Crystal; Space group; System; Theory; Remark; Result
orthorhombic Bi2ClF5; Immm; -; r2SCAN meta-GGA; -; "c-axis hole effective mass 0.41 mₑ; effective hole mass parallel to a 1.9 mₑ; hole effective mass along b 5.7 mₑ"
tetragonal SrMg2Sn2O7; I4/mmm; -; r2SCAN meta-GGA; -; "first-order pressure coefficient of the electronic gap 65.0 meV/GPa; computed dE_g/d ln V -10.1 eV; computed volume deformation potential of the minimum direct band gap -10.7 eV; bulk modulus under hydrostatic loading 156 GPa"
orthorhombic Sc4Se3SCl4; Fmm2; +2% (001) biaxial strain; rVV10; -; minimum optical phonon frequency ω_min at the Γ point (imaginary modes negative) 78.88 cm⁻¹
rhombohedral FrSbF6; R-3; -; r2SCAN meta-GGA; -; "EFG Vzz (F) 15.3 ×10²¹ V/m²; fluorine electric field gradient (EFG) asymmetry parameter 0.06"
monoclinic Cu2PdF8; C2/m; -; r2SCAN+U+rVV10; -; "shortest Cu–F distance 1.85 Å; shortest Pd–F distance 1.92 Å"
Ruddlesden–Popper Sr3Ti2O7; I4/mmm; Na_Sr center (12-fold site), substituted fraction x = 1/6; HSE06 hybrid DFT; doubtful: it includes the strain energy of another functional's geometry; substitution energy 5.48 eV
monoclinic SrCa5S6; C2/m; -; r2SCAN meta-GGA; -; "computed largest gap near EF 2.820 eV; computed HOMO-LUMO gap 2.820 eV"
alpha-sodium disulfide; -; -; r2SCAN meta-GGA; -; "Na-projected ⟨ωph⟩ 159 cm⁻¹; S-projected ⟨ωph⟩ 194 cm⁻¹"
cubic LaSe(100) on top of marcasite-type CuSe2(101); -; -; r2SCAN+rVV10; -; "separation work 1.83 J m⁻²; shortest interatomic distance across the interface 2.97 Å; work function difference (LaSe minus CuSe2) -3.01 eV"
tetragonal Tl2MnSnTe4; I-42m; -; r2SCAN+rVV10 and PBEsol+U; -; highest longitudinal-optic (LO) polar mode frequency 203 cm⁻¹
La2HfIn9; P4/mmm; -; r2SCAN meta-GGA; -; DOS at the Fermi level (SOC included) 0.40 per eV per atom
Al6P5As; P3m1; -; r2SCAN meta-GGA; -; "lattice parameter a 3.893 Å; lattice constant c 19.07 Å; crystallographic density Dx 2.598 g/cm3; ⟨dNN⟩ 2.374 Å; shortest As–neighbor distance in the first coordination shell 2.414 Å; maximum distance from As to its first-shell neighbors 2.451 Å"
tetragonal Ca2As; I4/mmm; -; r2SCAN+rVV10; -; "average on-site force constant of Ca 67 N/m; average on-site force constant of As 69 N/m"
orthorhombic Sr4AsNTe; Cmcm; -; r2SCAN+rVV10; -; "average QTAIM charge of Sr 1.40 e; average QTAIM charge of As -2.08 e; average QTAIM charge of N -2.00 e; average QTAIM charge of Te -1.54 e"
orthorhombic Na3Sr2YbBiAs2; Amm2; -; r2SCAN+rVV10; -; "plasma frequency ωp 0.43 eV; r.m.s. Fermi speed 1.87 ×10⁵ m/s; bulk resistivity × electron mean free path 930 ×10⁻¹⁶ Ω m²; smallest principal plasma frequency 0.31 eV; Drude plasma energy (maximum over directions) 0.60 eV; ρ × λ (best axis) 522 ×10⁻¹⁶ Ω m²"
monoclinic CuAg2In2; C2/c; -; r2SCAN meta-GGA; -; "EFG Vzz (Cu) 4.12 ×10²¹ V/m²; copper electric field gradient (EFG) asymmetry parameter 0.17; Cu NQCC (absolute value) 21.9 MHz; highest nuclear quadrupole resonance frequency of copper 11.0 MHz; EFG Vzz (Ag) -4.71 ×10²¹ V/m²; silver electric field gradient (EFG) asymmetry parameter 0.97"